crystal & space group & functional & mean intraband plasma frequency at the r2SCAN level [eV] \\
\hline
As3Te4 & R-3m, rhombohedral & r²SCAN, from the Fermi surface & 6.72 \\